{"compound": "Al4CO4", "space_group": "Cmc21", "method": "r²SCAN+rVV10", "unit cell volume [Å³]": 443.2, "number of atoms in the cell": 36}
{"compound": "CuGd2Si3", "space_group": "Fmmm", "method": "DFT-r2SCAN", "unit cell volume [Å³]": 914.9, "number of formula units Z": 8, "volume per atom [Å³]": 19.06}
{"compound": "BiTe", "space_group": "F-43m", "method": "PET-OMAD-S (machine-learned potential)", "unit cell volume [Å³]": 371.6, "number of atoms in the cell": 8}
{"compound": "H4HfV", "space_group": "P4/mmm", "method": "DFT-r2SCAN", "unit cell volume [Å³]": 45.90, "number of formula units Z": 1}
{"compound": "B2Ir2Th", "space_group": "P6222", "method": "DFT-r2SCAN", "unit cell volume (Z = 3) [Å³]": 227.1}
{"compound": "Cu3S3Y", "space_group": "P-31m", "method": "DFT-r2SCAN", "unit cell volume [Å³]": 243.9, "number of formula units Z": 2}
{"compound": "BiS2Tl", "space_group": "R-3m", "method": "DFT-PBEsol", "unit cell volume (hexagonal axes) [Å³]": 313.5, "number of formula units Z": 3}
{"compound": "Pt2Sn", "space_group": "I4/mmm", "method": "PET-MAD-S 1.6 (machine-learned potential)", "unit cell volume [Å³]": 115.9, "number of formula units Z": 2, "volume per atom [Å³]": 19.32}
{"compound": "AlAuI4", "space_group": "R-3m", "method": "DFT (LDA)", "unit cell volume (hexagonal axes, 18 atoms) [Å³]": 543.8}
{"compound": "SrCaNCl", "space_group": "R3m", "method": "DFT-PBE", "unit cell volume (hexagonal axes, Z = 3) [Å³]": 256.1, "volume per atom [Å³]": 21.34}
{"compound": "Cs3RbK2Bi2", "space_group": "P3m1", "method": "PET-MAD-S 1.6 (machine-learned potential)", "unit cell volume [Å³]": 422.8, "number of atoms in the cell": 8}
{"compound": "Al2BaMg5", "space_group": "Immm", "method": "DFT-r2SCAN", "unit cell volume (Z = 2) [Å³]": 421.3}
{"compound": "CoCu3", "space_group": "Fm-3m", "method": "SevenNet-l3i5 (machine-learned potential)", "remark": "not the ground state", "unit cell volume (Z = 4) [Å³]": 183.9}
{"compound": "Ni7Sn", "space_group": "P-6m2", "method": "DFT-r2SCAN", "unit cell volume (8 atoms) [Å³]": 93.18, "volume per atom [Å³]": 11.65}
{"compound": "TlFeF4", "space_group": "Ama2", "method": "DFT-PBE", "unit cell volume (24 atoms) [Å³]": 507.6, "volume per atom [Å³]": 21.15}
{"compound": "CeNO4", "space_group": "I41/amd", "method": "SevenNet-l3i5 (machine-learned potential)", "unit cell volume [Å³]": 287.7, "number of atoms in the cell": 24, "volume per atom [Å³]": 11.99}
{"compound": "Mo2Si4VZr", "space_group": "Pmm2", "method": "DFT-r2SCAN", "unit cell volume (Z = 1) [Å³]": 120.3}
{"compound": "C7H6ClNS", "space_group": "P-1", "method": "r²SCAN+rVV10", "unit cell volume [Å³]": 352.6, "number of formula units Z": 2, "volume per atom [Å³]": 11.02}
{"compound": "KRh2P2", "space_group": "I4/mmm", "method": "SevenNet-0 (machine-learned potential)", "unit cell volume (Z = 2) [Å³]": 208.3, "volume per atom [Å³]": 20.83}
{"compound": "Co6Ti7", "space_group": "R-3m", "method": "EAM (force field)", "remark": "doubtful: it relaxed to a cell whose proportions differ from the given one's by over 8%", "unit cell volume (hexagonal axes, 39 atoms) [Å³]": 563.2, "volume per atom [Å³]": 14.44}
{"compound": "RbLiSeO4", "space_group": "P63", "method": "DFT-r2SCAN", "unit cell volume [Å³]": 231.3, "number of formula units Z": 2}
{"compound": "N4ScZr4", "space_group": "I4/m", "method": "DFT-r2SCAN", "unit cell volume (Z = 2) [Å³]": 241.2}
{"compound": "Ca6Hg3Ni", "space_group": "Immm", "method": "DFT-r2SCAN", "unit cell volume (40 atoms) [Å³]": 1151}
{"compound": "CaIrP", "space_group": "P213", "method": "DFT-r2SCAN", "unit cell volume (Z = 4) [Å³]": 236.4}